Crystal & Space group & Case & Functional & Remark & Result \\
\hline
V-Zn compound VZn & P4/mmm & - & r2SCAN & - & colour CIELAB (L*) 78; colour CIELAB (a*) 0.00; colour CIELAB (b*) -7; colour CIELAB (C*) 7 \\
Sr-In-Sn compound Sr$_{2}$In$_{2}$Sn & C2/m & - & r2SCAN & - & resistivity times mean free path along worst axis 183 ×10⁻¹⁶ Ω m² \\
AlSiTe$_{3}$ & P$\bar{3}$1m & calculated at 300 K & r2SCAN+rVV10 & - & cubic forces at classical thermal displacements percent of harmonic 17; four phonon percent of heat carrying phonons scattering 7; tunnelling percent of conductivity 3 \\
rock-salt calcium oxide & - & Na$_{\mathrm{Ca}}$ center & r2SCAN with HSE06 band edges & further charges may be stable & zero phonon line (electron capture at charge 0) 4.50 eV; relaxation energy (electron capture at charge 0) 0.85 eV; mean phonon energy (electron capture at charge 0) 51 meV; lower bound on the Huang Rhys factor (electron capture at charge 0) 16.7; classical barrier to nonradiative capture (electron capture at charge 0) 3.91 eV; emission peak if radiative (electron capture at charge 0) 3.65 eV \\
ordered Hf$_{0.5}$Zr$_{0.5}$Fe & Fm$\bar{3}$m & - & r2SCAN & - & permittivity at 633 nm (ε1) 4.1; permittivity at 633 nm (ε2) 23 \\
scandium vanadium carbide (Sc$_{3}$V$_{11}$C$_{12}$) & P$\bar{1}$ & - & r2SCAN & - & bulk modulus 202 GPa \\
thallium barium uranium bromide (TlBaUBr$_{6}$) & P$\bar{3}$1c & - & r2SCAN+U & - & nearest neighbours (U–Br) 2.93 Å; nearest neighbours (Ba–Br) 3.23 Å; nearest neighbours (Tl–Br) 3.36 Å \\
Cu-Zn-Al compound Cu$_{12}$ZnAl$_{3}$ & P4/mmm & - & r2SCAN & - & states at the Fermi level per eV per atom of its element (Cu 3d) 0.099; states at the Fermi level per eV per atom of its element (Zn 3d) 0.008; states at the Fermi level per eV per atom of its element (Al 3p) 0.52 \\
rubidium lead zirconium selenide (Rb$_{2}$PbZrSe$_{4}$) & P2/m & - & HSE06 & - & theoretical least direct gap 1.14 eV; theoretical band gap with spin-orbit coupling 0.93 eV; theoretical least direct gap with spin-orbit coupling 1.09 eV \\
Hf-Al compound Hf$_{3}$Al & P6$_{3}$/mmc & - & r2SCAN & - & interband ε2 (3 eV) 19; interband ε2 (5 eV) 7.5 \\
niobium chromium gallium carbide (Nb$_{3}$CrGa$_{2}$C$_{2}$) & P3m1 & - & r2SCAN & - & colour CIELAB (L*) 76; colour CIELAB (a*) 0.00; colour CIELAB (b*) 1; colour CIELAB (C*) 1 \\
phenakite-type lithium selenate & - & - & r2SCAN & - & elastic constant (C11) 77.7 GPa; elastic constant (C12) 43.5 GPa; elastic constant (C13) 28.9 GPa; elastic constant (C33) 104 GPa; elastic constant (C44) 19.1 GPa; elastic constant (C14) 1.5 GPa \\